Formula & System & Method & Remark & Dopant-induced shift of the electron Schottky barrier [eV] \\
\hline
Ga in place of Si at the interface of WSi2(110) on Si(111) & 1.95×10¹⁴ per cm² & HSE & a nearly equal site gives another shift; an idealized interface; the same calculation in r2SCAN failed its lab check & 0.35 \\
Pd-for-W substitution at the WSi2/Si interface, WSi2(110) ∥ Si(111) & 2D concentration of 1.95×10¹⁴ atoms per cm² & HSE & another sort of site lies lower; an idealized interface; the same calculation in r2SCAN failed its lab check & -0.01 \\
TiC(111)/4H-SiC(000-1) interface with As substituted for Si & 2D concentration of 3.05×10¹⁴ atoms per cm² & r²SCAN & a nearly equal site gives another shift; the Fermi level reaches a band edge; an idealized interface; this method failed its lab check on Si and Ge & -0.72 \\
Ge_Si substitutional impurity at the WSi2(110)∥Si(111) interface & 2D concentration of 1.95×10¹⁴ atoms per cm² & r²SCAN & an idealized interface; this method failed its lab check & -0.01 \\